{"formula": "CdNiPtO4", "sg": "Imma", "case": "temperature: 300, grain: 50", "xc": "Boltzmann equation in PET-OMat, on a structure that the potential relaxed and DFT didn't", "average lattice thermal conductivity at 300 K from the Boltzmann transport equation with a machine-learned potential [W/m-K]": 15.55, "highest principal lattice thermal conductivity at 300 K from the Peierls–Boltzmann equation with a machine-learned force field [W/m-K]": 19.92, "lowest directional lattice thermal conductivity at 300 K from the Boltzmann transport equation with a machine-learning interatomic potential [W/m-K]": 12.88, "κL,max/κL,min at 300 K (MLIP, BTE)": 1.55, "average lattice thermal conductivity without isotope scattering at 300 K from the Boltzmann transport equation with a machine-learned interatomic potential [W/m-K]": 15.87, "average phonon linewidth-to-frequency ratio at 300 K from the Boltzmann transport equation with a machine-learned interatomic potential [%]": 1.01}
{"formula": "LaBiAc2ThO4Te", "sg": "P4mm", "case": "temperature: 300", "xc": "Boltzmann equation in PET-MAD, on a structure that the potential relaxed and DFT didn't", "average lattice thermal conductivity at 300 K from the Boltzmann transport equation with a machine-learned potential [W/m-K]": 7.10, "highest principal lattice thermal conductivity at 300 K from the Peierls–Boltzmann equation with a machine-learned force field [W/m-K]": 9.54, "lowest directional lattice thermal conductivity at 300 K from the Boltzmann transport equation with a machine-learning interatomic potential [W/m-K]": 2.22, "κL,max/κL,min at 300 K (MLIP, BTE)": 4.31, "average lattice thermal conductivity without isotope scattering at 300 K from the Boltzmann transport equation with a machine-learned interatomic potential [W/m-K]": 7.20, "average phonon linewidth-to-frequency ratio at 300 K from the Boltzmann transport equation with a machine-learned interatomic potential [%]": 1.17}
{"formula": "LiLaOTe", "sg": "P4/nmm", "case": "temperature: 300", "xc": "Boltzmann equation in PET-MAD, on a structure that the potential relaxed and DFT didn't", "average lattice thermal conductivity at 300 K from the Boltzmann transport equation with a machine-learned potential [W/m-K]": 5.91, "highest principal lattice thermal conductivity at 300 K from the Peierls–Boltzmann equation with a machine-learned force field [W/m-K]": 7.23, "lowest directional lattice thermal conductivity at 300 K from the Boltzmann transport equation with a machine-learning interatomic potential [W/m-K]": 3.27, "κL,max/κL,min at 300 K (MLIP, BTE)": 2.21, "average lattice thermal conductivity without isotope scattering at 300 K from the Boltzmann transport equation with a machine-learned interatomic potential [W/m-K]": 6.17, "average phonon linewidth-to-frequency ratio at 300 K from the Boltzmann transport equation with a machine-learned interatomic potential [%]": 1.77}
{"formula": "Cu11Nb6O26", "sg": "P-1", "case": "temperature: 300", "xc": "Boltzmann equation in PET-OMat, on a structure that the potential relaxed and DFT didn't", "remark": "without scattering by spins", "average lattice thermal conductivity at 300 K from the Boltzmann transport equation with a machine-learned potential [W/m-K]": 1.53, "highest principal lattice thermal conductivity at 300 K from the Peierls–Boltzmann equation with a machine-learned force field [W/m-K]": 2.11, "lowest directional lattice thermal conductivity at 300 K from the Boltzmann transport equation with a machine-learning interatomic potential [W/m-K]": 1.08, "κL,max/κL,min at 300 K (MLIP, BTE)": 1.96, "average lattice thermal conductivity without isotope scattering at 300 K from the Boltzmann transport equation with a machine-learned interatomic potential [W/m-K]": 1.53, "MLIP lattice thermal conductivity in the a direction at 300 K from the phonon BTE [W/m-K]": 1.37}